First-principles data

Task: estimate the r2SCAN meta-GGA result for orthorhombic AgCl2Cs.
Answer: cell volume 481.0 Å³, number of atoms in the cell 16 and volume per atom 30.06 Å³

Q: What does r2SCAN meta-GGA give for hexagonal Au17C18OsZr36 (P-6m2, no. 187)?
A: The conventional cell volume is 1218 Å³ and the number of formula units Z is 1.

Task: estimate the r2SCAN+U result for rhombohedral Cl6PoV (R3, no. 146).
Answer: unit cell volume (hexagonal axes, Z = 3) 689.3 Å³ and volume per atom 28.72 Å³

Task: estimate the SevenNet-l3i5+D3(BJ) (machine-learned potential) result for 1T-HfSe2 (P-3m1).
Answer: cell volume V (3 atoms) 73.46 Å³